crystal; space group; system; method; AMSET-calculated hole mobility μ_h at 600 K [cm2/V·s]; AMSET-calculated p-type mobility at 600 K along the axis with the second-highest mobility [cm2/V·s]; POP share of the total hole scattering rate at 600 K (pure crystal) [%]; hole POP scattering rate at 600 K (undoped crystal) [per ps]; μ_p from AMSET at 600 K and 10¹⁹ holes/cm³ [cm2/V·s]; AMSET-predicted p-type electrical conductivity at a carrier density of 10¹⁹ cm⁻³ and T = 600 K [S/cm]
tetragonal Cu2ZnTiTe4; No. 111; temperature: 600, bands: hse06, carriers: holes, doping: 19; AMSET without the carriers' screening of phonons (r2SCAN's bands fitted to HSE06's, with spin-orbit coupling); 45; 66; 91; 56.4; 33; 52
tetragonal Ga2SiTe; No. 122; temperature: 600, bands: hse06, carriers: holes, doping: 19; AMSET without the carriers' screening of phonons (r2SCAN's bands fitted to HSE06's, with spin-orbit coupling); 125; 132; 88; 31.4; 89; 143
CdZnSb2; P21/c; temperature: 600, bands: hse06, carriers: holes, doping: 19; AMSET without the carriers' screening of phonons (r2SCAN's bands fitted to HSE06's, with spin-orbit coupling); 141; 88; 96; 37.8; 125; 201
orthorhombic scandium(III) telluride (Sc2Te3); No. 70; temperature: 600, bands: hse06, carriers: holes, doping: 19; AMSET without the carriers' screening of phonons (r2SCAN's bands fitted to HSE06's, with spin-orbit coupling); 65; 64; 98; 92.7; 60; 98